DFT results

TbNiGe (Pnma); DFT-r2SCAN; ħω_p (intraband, unscreened) 3.48 eV; smallest principal Drude plasma energy ħω_p 3.08 eV; ħω of the lowest plasmon 15.92 eV; solar absorptance α$_{s}$ (opaque) 51 %; T$_{vis}$ of a 10 nm film 33 %; width of the energy range where the principal components of Re ε differ in sign 0.00 eV